Computed values

At the DFT (r2SCAN) level, LaCuS₂ (P2₁/c) shows a density of 5.33 g/cm³ and an energy of cohesion of 5.13 eV/atom. Measurements on it find a density of 5.3 g/cm³ (monoclinic, single crystal, X-ray density).

According to DFT (r2SCAN), silver zinc phosphate (AgZnPO₄) (I4̄) has a density of 4.70 g/cm³, a formation energy ΔEcp relative to the most competing phases of 26 meV per atom and an energy of cohesion of 4.50 eV/atom.

At the DFT (r2SCAN) level, tin triphosphide (SnP₃) (R3̄m) shows a density of 4.13 g/cm³, an energy of cohesion of 3.38 eV/atom and a D(EF) of 0.21 per eV per atom. In the lab, it shows a density of 4.1 g/cm³ (273 K).

According to DFT (r2SCAN), SrCaH2 (R-3m) has a density of 2.60 g/cm³, a formation energy ΔEcp relative to the most competing phases of 262 meV per atom, an energy of cohesion of 2.38 eV/atom and a D(EF) of 0.19 per eV per atom.

At the r²SCAN+U level, Rb₃Co₃F₁₄ (C2/m) shows a density of 3.72 g/cm³ and a formation energy ΔEcp relative to the most competing phases of 10 meV per atom.

At the optB86b-vdW level, mercury hydroxyfluoride (Hg(OH)F) (Pmn2₁) shows a density of 7.78 g/cm³.

At the r²SCAN+rVV10 level, AuBiPo2 (R-3m) shows a density of 11.33 g/cm³, a formation energy ΔEcp relative to the most competing phases of 93 meV per atom, an energy of cohesion of 2.82 eV/atom and a D(EF) of 0.45 per eV per atom.

At the DFT (r2SCAN) level, YCuOSe (P4/nmm) shows a density of 6.27 g/cm³, a formation energy ΔEcp relative to the most competing phases of 13 meV per atom and an energy of cohesion of 5.53 eV/atom.